First-principles data

crystal, space group, case, functional, remark, result
xenotime erbium orthophosphate, -, Hf atom occupying an Er lattice site (Hf_Er), r²SCAN with HSE06 band edges, 4f levels left out, donor level (+1/0) above E_v 6.04 eV; donor level (+1/0) below E_c 2.05 eV; triple acceptor level (-2/-3) above E_v 7.09 eV; triple acceptor level (-2/-3) below E_c 0.99 eV
Sr5Ge2N6, C2/c, "Sr-site vacancy (V_Sr), site (0.16, 0.41, 0.72), multiplicity 8, Wyckoff letter f", r²SCAN with HSE06 band edges, further charges may be stable, double acceptor level (-1/-2) above E_v 0.79 eV; double acceptor level (-1/-2) below E_c 1.71 eV
orthorhombic barium germanate, -, O self-interstitial (O_i), DD-RSH-CAM, -, double donor level (+2/+1) above E_v 1.21 eV; double donor level (+2/+1) below E_c 6.42 eV; donor level (+1/0) above E_v 2.75 eV; donor level (+1/0) below E_c 4.87 eV; acceptor level (0/-1) above E_v 4.68 eV; acceptor level (0/-1) below E_c 2.95 eV
calcium gallium arsenide CaGa2As2, P6_3/mmc, Si atom occupying an As lattice site (Si_As), r²SCAN with HSE06 band edges, -, acceptor level (0/-1) above E_v 0.01 eV; acceptor level (0/-1) below E_c 0.47 eV